Q: What does r2SCAN meta-GGA give for monoclinic MgReN3 [C2/c, no. 15]?
A: The cell volume is 536.4 Å³ and the number of formula units Z is 8.

Task: estimate the vdW-DF-cx result for trigonal Rb5AgRh4I18 [P3m1, no. 156].
Answer: volume of the conventional unit cell 1061 Å³ and number of atoms in the cell 28

Task: estimate the WC result for monoclinic BST 50/50 [Cm, no. 8].
Answer: unit cell volume (20 atoms) 244.9 Å³ and volume per atom 12.24 Å³

Task: estimate the r2SCAN meta-GGA result for triclinic Ag2Zn2AlGaS6 [P1, no. 1].
Answer: volume of the conventional unit cell 249.3 Å³ and number of atoms in the cell 12

Q: What does DFT-LDA give for rhombohedral Zr2Ti3N5 [R-3m, no. 166]?
A: The conventional cell volume (hexagonal axes) is 302.7 Å³ and the number of formula units Z is 3.

Task: estimate the DFT (PBEsol) result for HfAl2Ru3 [P-3m1].
Answer: unit cell volume 85.87 Å³ and number of formula units Z 1

Task: estimate the DFT-LDA result for 1T-moly disulfide.
Answer: conventional cell volume (3 atoms) 49.48 Å³

Task: estimate the DFT (PBEsol) result for orthorhombic TiVO4 [Cmmm, no. 65].
Answer: volume of the unit cell 120.5 Å³ and number of atoms in the cell 12